| Compound | Symmetry | Case | Method | Mean atomic volume [A^3/atom] |
|---|---|---|---|---|
| Ti2PTe2 | R-3m | - | r2SCAN+rVV10 | 22.1 |
| Pb$_{2}$CdBr$_{6}$ | P$\bar{3}$1m, #162 | uniaxial strain ε = -1.5% along [11$\bar{2}$0] | rev-vdW-DF2 | 33.4 |
| ordered Mg$_{0.5}$Zn$_{0.5}$S | P$\bar{4}$m2, #115 | - | r²SCAN | 21.1 |
| Ni$_{4}$Pd$_{5}$ | I4/mmm, #139 | - | r²SCAN | 13.3 |
| Zr$_{2}$TiN$_{4}$ | Pnma, #62 | - | r²SCAN | 10.9 |
| NiAl$_{2}$ | P2$_{1}$/m, #11 | - | r²SCAN | 13.3 |
| Mg$_{2}$Mn$_{3}$Si | C2, #5 | - | r²SCAN | 16.0 |
| HfAuCu$_{4}$ | F$\bar{4}$3m, #216 | P = 2 GPa | optB86b-vdW | 13.6 |
| Y$_{2}$ZnIn | P4/mmm, #123 | uniaxial strain ε = -1.2% along [001] | GGA-PBEsol | 23.5 |
| Sc$_{2}$Ir$_{4}$AlSi$_{3}$ | P$\bar{4}$m2, #115 | - | r²SCAN | 16.0 |
| Ti$_{4}$Ru | R$\bar{3}$m, #166 | - | BEEF-vdW | 16.0 |
| Zn$_{4}$SSe$_{2}$Te | Cm, #8 | - | r²SCAN | 23.2 |